r2SCAN with HSE06 band edges gives F at the S position (F_S) in olivine-type Mg2GeS4 (8d site (0.17, 0.52, 0.25)) (remark: further charges may be stable) a zero phonon line (hole capture at charge -1) of 2.02 eV, a relaxation energy (hole capture at charge -1) of 0.88 eV, a mean phonon energy (hole capture at charge -1) of 30 meV, a lower bound on the Huang Rhys factor (hole capture at charge -1) of 29.9, a classical barrier to nonradiative capture (hole capture at charge -1) of 0.37 eV and an emission peak if radiative (hole capture at charge -1) of 1.14 eV.
r2SCAN with HSE06 band edges gives a missing Y atom (v_Y) in yttrium orthoniobate [C2/m, No. 12] (remark: By its imaginary polar vibration the perfect crystal would distort at 0 K, and these numbers are for the undistorted form) a zero phonon line (electron capture at charge +1) of 3.06 eV.